Computed values

1. zinc-blende CdTe (F-43m), +1.5% biaxial strain in the (111) plane: PET-OMat-S+D3(BJ) (machine-learned potential) isotropic average of the lattice thermal conductivity tensor at 300 K 5.517 W/(m K), 300 K lattice thermal conductivity (LTC) transverse to the c axis 5.658 W/(m K), κ_L,c(300 K) 5.236 W/(m K), Tr(κ_L)/3 at 300 K with zero isotopic mass variance 5.630 W/(m K) [observed: unstrained CdTe (F-43m): thermal conductivity 0.06 W/(cm K) (298 K, approximate value); unstrained CdTe (sphalerite, F-43m): thermal conductivity 5.85 W/(m K) (300 K); unstrained CdTe (zincblende, F-43m): thermal conductivity 0.06 W/(cm K)]
2. antifluorite sodium selenide: PET-OMat-S (machine-learned potential) isotropic average of the lattice thermal conductivity tensor at 300 K 3.424 W/(m K), Tr(κ_L)/3 at 300 K with zero isotopic mass variance 3.458 W/(m K)